At the r2SCAN+rVV10 level, Cs2CeCl6 (space group P-3m1) shows a volume of the unit cell of 285.4 Å³, a number of atoms in the cell of 9 and a volume per atom of 31.71 Å³.
According to r2SCAN+rVV10, MgCaSrGeSiO₇ (space group P2₁, monoclinic) has a volume of the unit cell (24 atoms) of 325.7 Å³ and a volume per atom of 13.57 Å³.
According to r2SCAN, AlGaLa₂O₆ (space group P2₁/c, monoclinic) has a volume of the unit cell (20 atoms) of 227.0 Å³.
At the r2SCAN level, Tc₃Re₂Mo₃ (space group R32, rhombohedral) shows a volume of the unit cell (hexagonal axes, 24 atoms) of 361.0 Å³.
At the r2SCAN level, SrCsH₂F (space group P4/mmm, tetragonal) shows a volume of the unit cell (5 atoms) of 112.0 Å³.
According to PBEsol, HfSnSi₂O₈ (space group C2/m, monoclinic) has a volume of the unit cell of 240.7 Å³ and a number of atoms in the cell of 24.
At the PBE level, Bi₂SnTe₄ (space group I4̄m2, tetragonal) shows a volume of the unit cell (Z = 2) of 503.7 Å³ and a volume per atom of 35.98 Å³.
At the LDA level, Zn₂MgBa (space group R3m, rhombohedral) shows a volume of the unit cell (hexagonal axes) of 302.1 Å³ and a number of formula units Z of 3.